Calculated properties

r2SCAN predicts that CrRu3Pt2 (space group Pm) has a crystal density of 15.01 g cm⁻³, an avg. NN distance r_NN of 2.648 angstrom, a unit-cell parameter a of 4.696 angstrom, a length of lattice vector b of 4.304 angstrom, a c of 4.707 angstrom and a conventional unit-cell parameter β of 119.9 deg.
r2SCAN+rVV10 predicts that Li6WNiAs4 (space group I222) has a crystal density of 4.77 g cm⁻³, a decomposition energy (negative if stable) of 44 meV atom⁻¹ and a cohesive energy of the solid of 3.51 eV atom⁻¹.
r2SCAN gives MgZr63 (space group No. 229) a crystal density of 6.48 g cm⁻³, a decomposition energy (negative if stable) of 119 meV atom⁻¹, a cohesive energy of the solid of 5.51 eV atom⁻¹ and a DOS at E_F of 1.49 per eV per atom.
r2SCAN predicts that W2CoNiAl4 (space group No. 99) has a crystal density of 9.199 g cm⁻³, an avg. NN distance r_NN of 2.560 angstrom, a unit-cell parameter a of 2.740 angstrom, a c of 14.26 angstrom and a ⟨d_NN⟩ (W site, 14-fold coordination) of 2.928 angstrom.
r2SCAN gives CaSiO2 (space group No. 11) a crystal density of 2.78 g cm⁻³, a decomposition energy (negative if stable) of 161 meV atom⁻¹ and a cohesive energy of the solid of 5.86 eV atom⁻¹.
PBEsol predicts that CoPdNi4 (space group Pm) has a crystal density of 9.886 g cm⁻³, an avg. NN distance r_NN of 2.446 angstrom, a unit-cell parameter a of 4.335 angstrom, a length of lattice vector b of 2.531 angstrom, a c of 6.125 angstrom and a conventional unit-cell parameter β of 90.33 deg.
r2SCAN predicts that ordered MgHg0.25Cd0.75ZnAs2 (space group No. 15) has a crystal density of 5.36 g cm⁻³, a decomposition energy (negative if stable) of 39 meV atom⁻¹ and a cohesive energy of the solid of 2.33 eV atom⁻¹.
HSEsol predicts that Ag8CdIn7Te8S7At (space group No. 1) has a crystal density of 5.81 g cm⁻³ and a decomposition energy (negative if stable) of 55 meV atom⁻¹.
r2SCAN gives SrIn4O6 (space group Cmcm) a crystal density of 6.75 g cm⁻³, a decomposition energy (negative if stable) of 262 meV atom⁻¹, a cohesive energy of the solid of 4.31 eV atom⁻¹ and a DOS at E_F of 0.20 per eV per atom.
r2SCAN+rVV10 gives GaHfNI (space group No. 63) a crystal density of 6.80 g cm⁻³, a decomposition energy (negative if stable) of 91 meV atom⁻¹, a cohesive energy of the solid of 5.16 eV atom⁻¹ and a DOS at E_F of 0.12 per eV per atom.
r2SCAN+rVV10 predicts that Hf2PNS (space group No. 156) has a crystal density of 8.65 g cm⁻³, a decomposition energy (negative if stable) of 52 meV atom⁻¹, a cohesive energy of the solid of 6.66 eV atom⁻¹ and a DOS at E_F of 0.15 per eV per atom.
r2SCAN gives Hf2BN (space group No. 63) a crystal density of 12.91 g cm⁻³, a decomposition energy (negative if stable) of 63 meV atom⁻¹, a cohesive energy of the solid of 7.27 eV atom⁻¹ and a DOS at E_F of 0.24 per eV per atom.
r2SCAN predicts that InGa3O6 (space group P-1) has a crystal density of 6.12 g cm⁻³, a decomposition energy (negative if stable) of 20 meV atom⁻¹ and a cohesive energy of the solid of 4.80 eV atom⁻¹.
r2SCAN gives Cu2ZnSiTeS3 (space group No. 8) a crystal density of 4.65 g cm⁻³, a decomposition energy (negative if stable) of 50 meV atom⁻¹ and a cohesive energy of the solid of 3.65 eV atom⁻¹.
r2SCAN+rVV10 predicts that silver aluminum telluride (space group No. 72) (without spin polarization) has a crystal density of 5.57 g cm⁻³ and a cohesive energy of the solid of 3.32 eV atom⁻¹.
r2SCAN gives CrAg (space group No. 12) a crystal density of 8.25 g cm⁻³, a decomposition energy (negative if stable) of 186 meV atom⁻¹, a cohesive energy of the solid of 2.99 eV atom⁻¹ and a DOS at E_F of 0.30 per eV per atom.
r2SCAN+rVV10 gives amorphous SnO2-In2O3-ZnO (molar ratio 76:11.7:12.3) (remark: a learned potential made the glass) a mass per unit volume of 6.638 g cm⁻³, a Young's modulus (Y) of 122.494 GPa, a cation coordination number (mean) of 5.667, a bond length averaged over all bonds of 2.082 angstrom and a ΔE_f of -1.744 eV atom⁻¹.
r2SCAN+rVV10 predicts that amorphous Ge32.5As10Se57.5 (at.%) (remark: a learned potential made the glass) has a volumetric mass density of 4.41 g cm⁻³.
r2SCAN gives NdCo4B4 (space group No. 86) a crystal density of 7.54 g cm⁻³, a decomposition energy (negative if stable) of -5 meV atom⁻¹ and a DOS at E_F of 0.42 per eV per atom.
r2SCAN predicts that Sc3Sn7 (space group No. 65) has a crystal density of 6.76 g cm⁻³, a decomposition energy (negative if stable) of 44 meV atom⁻¹, a cohesive energy of the solid of 3.87 eV atom⁻¹ and a DOS at E_F of 0.36 per eV per atom.
r2SCAN predicts that BaPbAlTaO6 (space group No. 216) has a crystal density of 8.70 g cm⁻³, a decomposition energy (negative if stable) of 37 meV atom⁻¹ and a cohesive energy of the solid of 6.19 eV atom⁻¹.
r2SCAN+rVV10 gives amorphous Ta2O5–La2O3–Nb2O5 (50 mol% Ta2O5, 25 mol% La2O3, 25 mol% Nb2O5) (remark: a learned potential made the glass) a volumetric mass density of 6.52 g cm⁻³.
r2SCAN+rVV10 gives InGe2Te (space group No. 164) a crystal density of 5.59 g cm⁻³, a decomposition energy (negative if stable) of 35 meV atom⁻¹ and a cohesive energy of the solid of 3.50 eV atom⁻¹.
r2SCAN predicts that LiSc2F7 (space group No. 119) has a crystal density of 2.67 g cm⁻³, a decomposition energy (negative if stable) of 38 meV atom⁻¹ and a cohesive energy of the solid of 5.58 eV atom⁻¹.
r2SCAN gives Cs2HfO3 (space group No. 63) a crystal density of 6.33 g cm⁻³, a decomposition energy (negative if stable) of -71 meV atom⁻¹ and a cohesive energy of the solid of 5.40 eV atom⁻¹.
r2SCAN+rVV10 gives amorphous La0.9Zr0.1O0.79N0.51 (remark: a learned potential made the glass) a volumetric mass density of 6.02 g cm⁻³.
r2SCAN+rVV10 gives Pb27Ti2IrO33 (space group No. 1) a crystal density of 9.47 g cm⁻³, a decomposition energy (negative if stable) of 64 meV atom⁻¹ and a cohesive energy of the solid of 4.51 eV atom⁻¹.
r2SCAN+rVV10 gives LiSbBr4 (space group No. 10) a crystal density of 4.29 g cm⁻³, a decomposition energy (negative if stable) of 27 meV atom⁻¹ and a cohesive energy of the solid of 2.72 eV atom⁻¹.
r2SCAN+rVV10 predicts that amorphous Si0.64Ca0.36O1.02N0.42 (remark: a learned potential made the glass) has a volumetric mass density of 2.80 g cm⁻³.
r2SCAN predicts that Zr2Mo2C3Si (space group Imm2) has a crystal density of 6.902 g cm⁻³, an avg. NN distance r_NN of 2.194 angstrom, a unit-cell parameter a of 4.621 angstrom, a length of lattice vector b of 4.708 angstrom, a c of 9.699 angstrom and a ⟨d_NN⟩ (Mo site, 6-fold coordination) of 2.359 angstrom.
r2SCAN+U gives Ni2MoO5 (space group P-1) a crystal density of 5.41 g cm⁻³ and a decomposition energy (negative if stable) of 100 meV atom⁻¹.
r2SCAN+rVV10 gives amorphous ZnO–MgO–ZrO2 (74 mol% ZnO, 15 mol% MgO, 11 mol% ZrO2) (remark: a learned potential made the glass) a volumetric mass density of 5.14 g cm⁻³.